Simulation summary

At the r2SCAN meta-GGA level, TiCrGaC (P-6m2) shows a magnetization M of 0.43 Bohr magnetons per atom.